ZnC8O4F4·4H2O in P-1, holes; r²SCAN + spin-orbit coupling (remark: The holes are so heavy that they may hop rather than move in bands, which the calculation assumes); (S²σ/τ)_max at T = 300 K: 3.7 ×10¹⁰ W/(m K² s); (S²σ/τ)_max at T = 600 K: 3.0 ×10¹⁰ W/(m K² s); (S²σ/τ)_max at T = 900 K: 2.9 ×10¹⁰ W/(m K² s)
pyrochlore cadmium pyrotantalate, holes; HSE06 + spin-orbit coupling; (S²σ/τ)_max at T = 300 K: 38 ×10¹⁰ W/(m K² s); (S²σ/τ)_max at T = 600 K: 46 ×10¹⁰ W/(m K² s); (S²σ/τ)_max at T = 900 K: 47 ×10¹⁰ W/(m K² s)